{"compound": "TiAl2Cl8", "space_group": "C2/c", "system": "neutral vacant Ti site, vs. pure elements, 44 atoms/cell", "method": "r2SCAN+D3(BJ)-ATM", "remark": "doubtful: it includes the strain energy of another functional's geometry", "formation energy [eV]": 2.24}
{"compound": "In2AlN3", "space_group": "Cmc21", "system": "neutral vacant N site, 8b position, fractional coordinates (0.15, 0.18, 0.6), nitrogen-rich conditions", "method": "r2SCAN meta-GGA", "formation energy [eV]": 1.95}
{"compound": "Ge2SSe", "system": "neutral vacant Se site in a sheet, vs. pure elements, 32 atoms/cell", "method": "GGA-PBEsol", "formation energy [eV]": 2.05}
{"compound": "Hf4ZnInC2", "space_group": "P-6m2", "system": "neutral Zn-on-Hf antisite defect (site 1 of 2), vs. pure elements, 32 atoms/cell", "method": "SevenNet-l3i5 (machine-learned potential)", "formation energy [eV]": 2.81}
{"compound": "GeGa4Se7", "space_group": "Pc", "system": "neutral vacant Ge site, vs. pure elements, 48 atoms/cell", "method": "PET-OMat-S (machine-learned potential)", "formation energy [eV]": 1.63}
{"compound": "LaNi3GaB", "space_group": "P-31m", "system": "neutral B-on-Ni antisite defect, vs. pure elements, 36 atoms/cell", "method": "r2SCAN meta-GGA", "formation energy [eV]": 2.26}
{"compound": "Ta3Ni2Si", "space_group": "Fd-3m", "system": "neutral Ta vacancy, Ta-rich", "method": "r2SCAN meta-GGA", "formation energy [eV]": 2.60}
{"compound": "AgAl3As2Se2", "space_group": "P-4m2", "system": "neutral vacant As site, arsenic-rich environment", "method": "r2SCAN meta-GGA", "formation energy [eV]": 4.49}
{"compound": "TiAlNb2C4", "space_group": "P-1", "system": "neutral Al-on-Nb antisite defect, vs. pure elements, 32 atoms/cell", "method": "r2SCAN+D3(BJ)-ATM", "formation energy [eV]": 2.38}
{"compound": "bazirite (BaZrSi3O9)", "system": "neutral vacant Si site, silicon-rich environment", "method": "r2SCAN meta-GGA", "formation energy [eV]": 13.27}
{"compound": "Pd3Al", "space_group": "I4/mcm", "system": "neutral vacant Al site, 32-atom supercell, Al-rich conditions", "method": "r2SCAN+SOC", "remark": "doubtful: it includes the strain energy of another functional's geometry", "formation energy [eV]": 3.67}
{"compound": "Mg3Pd", "space_group": "P63cm", "system": "neutral interstitial O, 24-atom supercell, Mg-rich conditions", "method": "MACE-MPA-0 (machine-learned potential)", "formation energy [eV]": -3.67}
{"compound": "HgMnO3", "space_group": "R-3", "system": "neutral Hg-on-Mn antisite, 40-atom cell, from the pure elements", "method": "HSE06 hybrid DFT", "remark": "doubtful: it includes the strain energy of another functional's geometry", "formation energy [eV]": 7.38}
{"compound": "YPdSn", "space_group": "Pnma", "system": "neutral Pd vacancy, Pd-rich", "method": "r2SCAN meta-GGA", "formation energy [eV]": 2.04}
{"compound": "HfZr4N", "space_group": "C2/c", "system": "neutral vacant Zr site, 8f site at (0.1, 0.41, 0.95), Zr-rich conditions", "method": "r2SCAN meta-GGA", "formation energy [eV]": 3.22}
{"compound": "Sn2SSe3", "space_group": "P3m1", "system": "neutral Sn-on-S antisite defect (site 1 of 2), vs. pure elements, 36 atoms/cell", "method": "r2SCAN+D3(BJ)-ATM", "formation energy [eV]": 1.96}
{"compound": "NbPt5Pd2", "space_group": "I4/mmm", "system": "neutral Pt-on-Nb antisite defect, vs. pure elements, 32 atoms/cell", "method": "PET-OMat-S (machine-learned potential)", "formation energy [eV]": 2.66}
{"compound": "Zn3GaAlN4", "space_group": "Cc", "system": "neutral vacant N site (site 1 of 4), vs. pure elements, 36 atoms/cell", "method": "SevenNet-l3i5+D3(BJ) (machine-learned potential)", "formation energy [eV]": 2.50}
{"compound": "In2GaAl2N5", "space_group": "I-4m2", "system": "neutral Al-on-Ga antisite defect, vs. pure elements, 50 atoms/cell", "method": "PET-MAD-S 1.6 (machine-learned potential)", "formation energy [eV]": -1.83}
{"compound": "Nb5Au2", "space_group": "I4/mmm", "system": "neutral O interstitial, 35-atom cell, Nb-rich", "method": "vdW-DF2", "remark": "doubtful: it includes the strain energy of another functional's geometry", "formation energy [eV]": -2.94}
{"compound": "Heusler Co2MnGe", "system": "neutral vacant Mn site, manganese-rich environment", "method": "r2SCAN meta-GGA", "remark": "ends as Co on Mn's site beside a vacancy of Co", "formation energy [eV]": 1.62}
{"compound": "Ag3In7Sn2", "space_group": "P3m1", "system": "neutral interstitial H, vs. pure elements, 36 atoms/cell", "method": "GGA-PBEsol", "remark": "doubtful", "formation energy [eV]": 0.72}
{"compound": "ZrSnS3Se", "space_group": "Pmn21", "system": "neutral Sn self-interstitial, vs. pure elements, 24 atoms/cell", "method": "DFT-LDA", "remark": "doubtful: it includes the strain energy of another functional's geometry", "formation energy [eV]": -1.32}
{"compound": "Ti3Ir2CuGaAl2", "space_group": "Amm2", "system": "neutral Ti-on-Ir antisite, 27-atom cell, from the pure elements", "method": "HSE06 hybrid DFT", "remark": "doubtful: it includes the strain energy of another functional's geometry", "formation energy [eV]": 3.06}